Calculated properties

| compound | space group | functional | result |
|---|---|---|---|
| CsIn3O5 | Pnma | r2SCAN meta-GGA | conventional cell volume (Z = 4) 564.8 Å³ |
| HgSeSO7 | #14 | HSE06+D3 | unit cell volume 568.8 Å³; number of formula units Z 4 |